formula; symmetry; case; functional; result
Li3PSe4; P-43m; -; r2SCAN+rVV10; "bulk over shear modulus 2.22; longitudinal sound speed 2.47 km/s; transverse sound speed 1.31 km/s; mean sound speed 1.47 km/s; Debye temperature 141 K; minimum lattice thermal conductivity 0.30 W/(m K)"
GaF3; R-3c; electrons; HSE06 + SOC; "Seebeck coefficient at 900 K (doping 1e+18 per cm³) -547 μV/K; Seebeck coefficient at 900 K (doping 1e+19 per cm³) -350 μV/K; Seebeck coefficient at 900 K (doping 1e+20 per cm³) -166 μV/K"